crystal & symmetry & system & method & remark & result & experiment \\
\hline
orthorhombic Ta-W compound Ta3W & No. 63 & - & MS-B86bl & - & DOS within ~0.2 eV of E_F 0.992 states/eV per atom & - \\
MoRu3 & P-6m2 & - & r2SCAN meta-GGA & - & max. phonon frequency 271 cm⁻¹; average phonon frequency 176 cm⁻¹; T_D derived from the average phonon frequency 337 K; widest gap in the phonon density of states 0 cm⁻¹; energy of zero-point lattice vibrations 32.7 meV per atom; mass-specific isochoric heat capacity at 298 K 0.235 kJ/(kg K) & - \\
monoclinic ScZrFeSi2 (scandium zirconium iron silicide) & No. 12 & - & r2SCAN meta-GGA & - & maximum ρλ over the transport axes 40.1 ×10⁻¹⁶ Ω m² & - \\
orthorhombic Sr-Pt-Bi compound SrPtBi3 & No. 31 & - & r²SCAN+rVV10 & - & reflectivity (450 nm) 52 %; reflectivity (550 nm) 51 %; reflectivity (633 nm) 50 %; reflectivity (650 nm) 51 % & - \\
Mg8RuZn2 & C2/m & - & r2SCAN meta-GGA & - & stiffness coefficient c11 80.4 GPa; stiffness coefficient c12 15.6 GPa; stiffness coefficient c13 29.0 GPa; stiffness coefficient c22 96.1 GPa; stiffness coefficient c23 34.7 GPa; stiffness coefficient c33 102 GPa & - \\
cubic Pb4GeSn3 & No. 215 & - & r2SCAN meta-GGA & - & lowest optical-branch frequency at the BZ center (negative for an imaginary mode) 21.68 cm⁻¹ & - \\
tetragonal WOI3 & No. 136 & - & r²SCAN+U+rVV10 & - & effective mass of electrons 0.93 m_e & - \\
triclinic C8H7N3O4 & No. 2 & - & r²SCAN+rVV10 shifted to the HSE06 gap & - & direct absorption onset at α = 1 μm⁻¹ 3.72 eV; computed onset energy in excess of the band gap E_g 0.34 eV; direct absorption onset at α = 10 μm⁻¹ 4.63 eV; α_direct at λ = 589 nm 0.00 per μm; ideal solar conversion efficiency of a 0.5 micron thick PV cell without phonon-assisted absorption 1.0 % & - \\
GeV4Te4S4 & F-43m & - & r2SCAN meta-GGA & - & avg. Bader vol. (Ge) 20.6 Å^3; avg. Bader vol. (V) 10.5 Å^3; avg. Bader vol. (Te) 33.5 Å^3; avg. Bader vol. (S) 29.0 Å^3 & - \\
Cc Cu2GeS3(010) on Pm-3m SrZrO3(110) & - & - & r²SCAN+rVV10 with HSE06 band edges & - & band offset VBM(Cu2GeS3) − VBM(SrZrO3) 2.55 eV; band offset CBM(Cu2GeS3) − CBM(SrZrO3) -1.06 eV & - \\
monoclinic Nb-Co-Ir compound Nb4Co5Ir3 & No. 10 & - & HSE12s & doubtful & atomic volume 15 Å³ per atom & - \\
tetragonal BeCdSi2P4 & No. 82 & beryllium-on-silicon antisite, Wyckoff site 2b, x = 0, y = 0, z = 0.5, growth conditions minimizing the defect formation energy & r²SCAN with HSE06 band edges & further charges may be stable & defect formation energy with E_F halfway between the VBM and CBM 1.09 eV & - \\
La3Sb2Te & Immm & - & DFT (PBEsol) & - & bulk elastic modulus 59 GPa & - \\
RuAl(110) on N-ended MoN(11−20) (δ-MoN structure) & - & - & r²SCAN+rVV10 & - & interfacial separation 1.09 Å & - \\
tetragonal Ba2AgZn3Ge4 (barium silver zinc germanide) & No. 115 & - & r2SCAN meta-GGA & - & interband ε_2 at 0.5 eV 74; interband ε_2 at 0.75 eV 43; interband ε_2 at 1 eV 22; interband ε_2 at 1.25 eV 11; interband ε_2 at 1.5 eV 8.6; interband ε_2 at 2 eV 16 & - \\
cubic Al4Sb3As & No. 215 & - & r²SCAN and r²SCAN+rVV10 & - & maximum Pockels coefficient r_max 1.70 pm/V; maximum electro-optic figure of merit n³r 52.2 pm/V; maximum electro-optic figure of merit n³r/ε (ε along the field) 4.62 pm/V; real part of the refractive index 3.129 & - \\
monoclinic C12H10HgSe2 & No. 14 & - & r²SCAN+rVV10 & - & energy above the ground-state hull 177 meV per atom; cohesive energy per atom 4.85 eV atom⁻¹; density 2.98 g/cm³; SOC-corrected formation energy 0.028 eV atom⁻¹ & - \\
SnGe3 & P-4m2 & - & r2SCAN meta-GGA & - & real relative permittivity (n² − k²) at 633 nm 14; imaginary part of the dielectric function at 633 nm 14 & - \\
BaSr3Zn & Pm-3m & - & r2SCAN meta-GGA & - & bulk elastic modulus 15 GPa & - \\
powellite (CaMoO4) & - & - & rVV10 & - & bulk elastic modulus 84 GPa & bulk modulus 81.92 GPa (293 K, adiabatic, Hill average from single-crystal elastic constants) \\
monoclinic Bi2PTe3IBr2 & No. 8 & - & HSE06 with spin-orbit coupling & - & CB-edge spin splitting Δ_c from HSE06 182 meV; linear spin-splitting coefficient at the conduction band minimum (HSE06) 2.60 eV Å; Rashba contribution to the spin texture at the conduction band edge (HSE06) 99 %; fraction of the CBM spin texture along a single axis (HSE06) 61 %; overall uniaxial spin fraction at the conduction band minimum in HSE06 61 %; valence-band-edge valley splitting calculated with HSE06 0.000 meV & - \\
MgCd3SSe3 & P3m1 & -4.5% biaxial strain in the (0001) plane, other dimensions held & SevenNet-0 (machine-learned potential) & - & energy difference ΔE with respect to the unstrained lattice 40.20 meV per atom; average in-plane stress (σ_xx + σ_yy)/2 (tensile > 0) -5.474 GPa & - \\
Si0.625Ge0.34375Sn0.03125/Si1−xGex (x = 0.75) heterostructure grown on Si0.25Ge0.75(001) & - & - & HSE06 + SOC & - & band offset CBM(Si0.25Ge0.75) − CBM(Si0.625Ge0.34375Sn0.03125) 0.324 eV; band offset VBM(Si0.625Ge0.34375Sn0.03125) − VBM(Si0.25Ge0.75) -0.201 eV; computed energy gap of Si0.625Ge0.34375Sn0.03125 0.802 eV; computed energy gap of Si0.25Ge0.75 0.925 eV & - \\
Mg5S3SeTe & Imm2 & at 0.5 GPa & DFT (PBEsol) & - & static relative permittivity 7 & - \\
orthorhombic Ti-Fe compound Ti5Fe3 & No. 71 & - & r2SCAN meta-GGA & - & highest magnetic moment on any atom 1.32 μ_B; net magnetization 0.00 T; magnitude of the spin polarization at the Fermi level 0.00 %; energy of the lowest non-ferromagnetic order relative to the ferromagnetic state -6 meV per magnetic atom & - \\
hexagonal Hf2N2Se & No. 194 & hafnium monovacancy & r²SCAN with HSE06 band edges & - & zero-phonon line for electron capture in charge state -3 0.85 eV; Franck–Condon shift for electron capture at charge -3 0.52 eV; ⟨ħω⟩ (e⁻ capture, initial q = -3) 43 meV; lower limit of the Huang-Rhys parameter for electron capture at q = -3 12.2; classical energy barrier to non-radiative electron capture by the defect in charge state -3 0.05 eV & - \\
orthorhombic Al4GeO7 & No. 31 & - & r2SCAN meta-GGA & - & computed band gap E_g 4.5 eV & - \\
hexagonal Ti5Ge3 (titanium germanide) & No. 193 & - & r2SCAN meta-GGA & - & D(E_F) 0.55 per eV per atom & - \\
In4P3Sb & R3m & - & DFT (PBEsol) & - & atomic volume 28 Å³ per atom & - \\
orthorhombic Ca2AuSb (calcium gold antimonide) & No. 38 & - & r²SCAN+rVV10 & - & avg. Bader vol. (Ca) 14.9 Å^3; avg. Bader vol. (Au) 37.5 Å^3; avg. Bader vol. (Sb) 41.7 Å^3 & - \\
tetragonal CsCuO (cesium copper oxide) & No. 139 & temperature: 300 & HSE06 hybrid DFT & - & c-axis κ_l at T = 300 K obtained by solving the BTE at the HSE06 level 0.86 W/m-K & - \\
C10H8Br2N2Zn & C2/c & - & HSE06 hybrid DFT & - & computed smallest direct band-gap energy E_g,dir 3.58 eV; computed E_g (with SOC) 3.54 eV & - \\